Crystal	Space group	Functional	Result
Br6Cs2LiSb	Fm-3m	r2SCAN+rVV10	VB1–VB2 splitting 0.70 eV
LaYTiO5	Pnma	r2SCAN	ΔEf -3.7 eV per atom
molybdenum indium gallium oxide Mo2InGaO8	Imm2	LAK	net magnetization 0.2 Bohr magnetons per atom
GdKNaNbO5	P4/nmm	r2SCAN	electron DOS mass mde 0.55 m_0; effective density of states in the conduction band at 300 K 1e+19 cm^-3; energy separation to the next conduction band of the same spin 0.17 eV; energy separation to the opposite-spin conduction band minimum 0.16 eV; hole effective mass mh* 1.4 m_0; m*_DOS,h 1.8 m_0